Calculations on the Pd-Bi compound PdBi (space group P63/mmc) with r2SCAN yield a unit cell volume of 90.52 Å³ and a number of atoms in the cell of 4.
With AM05, we obtain for CuCoZnGa (space group F-43m) a unit cell volume of 191.2 Å³, a number of atoms in the cell of 16 and a volume per atom of 11.95 Å³.
With r2SCAN+rVV10, we obtain for YMoSbO7 (space group P2/c) a unit cell volume (Z = 2) of 304.2 Å³.
Calculations on the Sr-Mg-Pt-Ga compound SrMgPtGa2 (space group Imm2) with r2SCAN yield a unit cell volume of 213.6 Å³ and a number of atoms in the cell of 10.
Calculations on ScIn2Al (space group I-4m2) with HSE06 yield a unit cell volume of 170.5 Å³ and a number of atoms in the cell of 8.
Calculations on hexagonal MgB2 with PBE0 yield a unit cell volume of 28.56 Å³, a number of formula units Z of 1 and a volume per atom of 9.520 Å³.
With rVV10, we obtain for C10H10O4S2 (space group P-1) a unit cell volume (26 atoms) of 255.2 Å³.
With PET-OMat-S (machine-learned potential), we obtain for Mg7PbSe6Te2 (space group Amm2) a unit cell volume of 968.0 Å³ and a number of formula units Z of 2.
Calculations on the sodium gold scandium oxide Na6AuSc5O12 (space group P-1) with r2SCAN yield a unit cell volume (24 atoms) of 287.0 Å³.
With HSE06, we obtain for the Zr-Fe-Cd compound Zr6FeCd5 (space group Immm) a unit cell volume (24 atoms) of 494.4 Å³.
Calculations on cuprite (Cu2O) with r2SCAN+U yield a unit cell volume of 77.64 Å³ and a number of atoms in the cell of 6.
With r2SCAN+rVV10, we obtain for the Mn-Ni compound MnNi (space group C2/m) a unit cell volume of 95.28 Å³ and a number of formula units Z of 4.
With r2SCAN, we obtain for hexagonal P4O10 (space group R3c) a unit cell volume (hexagonal axes) of 1322 Å³ and a number of atoms in the cell of 84.
With SevenNet-0+D3(BJ) (machine-learned potential), we obtain for Na3LaCl6 (space group R-3) a unit cell volume (hexagonal axes) of 830.7 Å³ and a number of formula units Z of 3.
Calculations on the Ba-Pt-Cu-Sn compound Ba2Pt3CuSn4 (space group P-4m2) with HSE06 yield a unit cell volume (Z = 1) of 240.1 Å³ and a volume per atom of 24.01 Å³.
With MACE-MPA-0 (machine-learned potential), we obtain for La2OCl (space group R-3m) a unit cell volume (hexagonal axes, Z = 3) of 252.6 Å³.
With rev-vdW-DF2, we obtain for Sc2BiO4Cl (space group P4/mmm) a unit cell volume (8 atoms) of 142.1 Å³.
With r2SCAN, we obtain for the gadolinium indium oxide GdIn3O6 (space group Ibca) a unit cell volume of 1102 Å³, a number of formula units Z of 8 and a volume per atom of 13.78 Å³.
Calculations on Ca2PI (space group R-3m) with PBE yield a unit cell volume (hexagonal axes, 12 atoms) of 361.0 Å³.
Calculations on Zr4SnC2As (space group P-6m2) with r2SCAN yield a unit cell volume of 138.5 Å³ and a number of formula units Z of 1.
With PET-OMat-S (machine-learned potential), we obtain for FeRh4Si2 (space group R-3m) a unit cell volume (hexagonal axes, 21 atoms) of 292.2 Å³.
With r2SCAN, we obtain for the Pd-In compound Pd4In (space group I4/m) a unit cell volume (Z = 2) of 157.4 Å³.
With r2SCAN+rVV10, we obtain for the La-Sn-Bi compound La5SnBi2 (space group Pbam) a unit cell volume (Z = 2) of 550.7 Å³.
Calculations on SrTiP2O8 (space group C2/m) with PBEsol yield a unit cell volume (24 atoms) of 310.0 Å³.